Simulation summary

| Formula | Space group | Case | experiment | Theory | Result |
|---|---|---|---|---|---|
| C$_{4}$H$_{14}$CdCl$_{2}$N$_{2}$O$_{5}$S | P2$_{1}$, #4 | - | - | r2SCAN+rVV10 | C 2p orbital occupancy per atom 2.9; occupied C 2p band centre relative to the VBM -4.82 eV; O 2p orbital occupancy per atom 4.9; occupied O 2p band centre relative to the VBM -2.70 eV; S 3p orbital occupancy per atom 1.2; occupied S 3p band centre relative to the VBM -5.71 eV |
| LiMn3(HSeO3)6(SeO3)2 | R-3 | - | - | r2SCAN+U | isochoric specific heat capacity (298 K) 0.585 J/g·K |
| TmPm$_{2}$K$_{3}$Se$_{6}$ | C2/m, #12 | - | - | r2SCAN+rVV10 | effective mass of holes in the a direction 0.52 m_e; m$_{h}$* (∥ b) 0.52 m_e; effective hole mass along the ab-plane normal 2.9 m_e |
| ZnRh$_{2}$Zr$_{3}$ | P4/mmm, #123 | - | - | DFT-r2SCAN | width of the hyperbolic frequency range 0.00 eV; average interband ε₂ between 800 and 2500 nm 43 |
| Co$_{6}$Fe | R$\bar{3}$m, #166 | - | - | DFT-r2SCAN | CIELAB lightness L* 76; CIELAB red-green coordinate a* 0.00; CIELAB b* -5; C* value in CIELAB color space 5 |
| HfTiMnFe | F-43m | - | - | DFT-r2SCAN | saturation magnetic polarisation J$_{s}$ 0.53 T; spin polarisation P(E$_{F}$) -38 % |
| ordered ZrTaSe$_{0.75}$S$_{0.25}$ | I4mm, #107 | - | - | r2SCAN+D3(BJ) | formation enthalpy -1.0 eV/atom |
| wurtzite MgSe | P6$_{3}$mc, #186 | +2.4% biaxial strain parallel to (10$\bar{1}$0) | unstrained MgSe (zinc blende, F-43m): band gap 4.05 eV (300 K) | evGW0@PBEsol | calculated band gap 4.1 eV |